r2SCAN run on LiMnRhGa [F-43m] finished: volume of the unit cell = 218.2 Å³, number of formula units Z = 4
r2SCAN run on Ga₅AlP₅As [P3m1] finished: volume of the unit cell (12 atoms) = 248.4 Å³
SevenNet-0 (machine-learned potential) run on Sr4Zn4BiAs3F4 [I4mm] finished: volume of the unit cell (32 atoms) = 663.8 Å³, volume per atom = 20.74 Å³
LDA run on C (carbon) [R-3m] finished: volume of the unit cell (hexagonal axes, 12 atoms) = 106.4 Å³, volume per atom = 8.864 Å³
PET-OMat-S (machine-learned potential) run on La₃Fe₂Co₆Ni [R-3m] finished: volume of the unit cell (hexagonal axes) = 561.0 Å³, number of atoms in the cell = 36
r2SCAN run on PrZn₈Ti₇F₄₈ [R-3] finished: volume of the unit cell (hexagonal axes, 192 atoms) = 2548 Å³
PBEsol run on YGa₂AlN₄ [Pm] finished: volume of the unit cell = 100.5 Å³, number of formula units Z = 1
r2SCAN+SOC run on In₂Sc₂Zr [I4/mmm] finished: volume of the unit cell (10 atoms) = 234.5 Å³